formula  space group  case  theory  result
Cs3Cd2PuCl9  P-3m1  -  r2SCAN+rVV10  hull distance 59 meV/atom; cohesive energy (E_coh) 3.39 eV atom⁻¹; DOS at EF 0.27 per eV per atom; γ_bare 9.4 mJ/(mol K²); density 4.26 g/cc; ΔHf (incl. SOC) -2.012 eV atom⁻¹
Ni3O4  Fd-3m  -  r2SCAN  hull distance 0.0 meV/atom; cohesive energy (E_coh) 4.74 eV atom⁻¹; DOS at EF 0.45 per eV per atom; γ_bare 7.42 mJ/(mol K²); density 5.98 g/cc
PdSc8Zn2  C2/m, no. 12  -  r2SCAN  hull distance 65 meV/atom; cohesive energy (E_coh) 3.85 eV atom⁻¹; DOS at EF 0.84 per eV per atom; γ_bare 21.7 mJ/(mol K²); density 4.24 g/cc
V2WMo2  C2/m  -  r2SCAN  hull distance 3 meV/atom; cohesive energy (E_coh) 5.83 eV atom⁻¹; DOS at EF 0.53 per eV per atom; γ_bare 6.25 mJ/(mol K²); density 10.8 g/cc; ΔHf (incl. SOC) -0.114 eV atom⁻¹
Ba3Zn  Pnma, no. 62  -  r2SCAN  hull distance 31 meV/atom; cohesive energy (E_coh) 1.98 eV atom⁻¹; DOS at EF 1.00 per eV per atom; γ_bare 9.40 mJ/(mol K²); density 3.91 g/cc
CrFe2Ta4Ti  P4/mmm, no. 123  lattice fixed to that of Ta4TiNbFe2  PBEsol+DMFT  electronic heat capacity coefficient 20.592 mJ/(mol K²)
RuSb2Ti6  P-62m, no. 189  -  r2SCAN  hull distance 92 meV/atom; cohesive energy (E_coh) 4.86 eV atom⁻¹; DOS at EF 0.81 per eV per atom; γ_bare 17.10 mJ/(mol K²); density 6.52 g/cc; ΔHf (incl. SOC) -0.474 eV atom⁻¹
Mg3Cu2Al  Fd-3m  -  r2SCAN  hull distance 0.0 meV/atom; cohesive energy (E_coh) 2.94 eV atom⁻¹; DOS at EF 0.24 per eV per atom; γ_bare 3.36 mJ/(mol K²); density 3.80 g/cc
F11Hf2La  Ibam, no. 72  -  r2SCAN  constant-volume heat capacity at 50 K 69 J/(mol K); constant-volume heat capacity at 100 K 157 J/(mol K); constant-volume heat capacity at 200 K 255 J/(mol K); constant-volume heat capacity at 298 K 297 J/(mol K); constant-volume heat capacity at 600 K 335 J/(mol K); constant-volume heat capacity at 1000 K 343 J/(mol K)
Ba3O4Sr  Pm-3m, no. 221  temperature: 300  PET-MAD, anharmonic (SCPH), at 300 K, on a structure that the potential relaxed and DFT didn't  V(300 K) from SCPH with an ML potential 20.65 Å³/atom; vibrational entropy at 300 K from SCPH with a machine-learning potential 272.0 J/(mol K)
AmAuBaSe3  Cmcm, no. 63  -  r2SCAN+rVV10  hull distance 0.0 meV/atom; cohesive energy (E_coh) 4.39 eV atom⁻¹; DOS at EF 0.57 per eV per atom; γ_bare 8.10 mJ/(mol K²); density 8.34 g/cc; ΔHf (incl. SOC) -1.608 eV atom⁻¹
CdNp2F11  Ibam  -  r2SCAN+U  hull distance 70 meV/atom; DOS at EF 0.36 per eV per atom; γ_bare 11.8 mJ/(mol K²); density 5.72 g/cc; DOS at EF with SOC 0.37 per eV per atom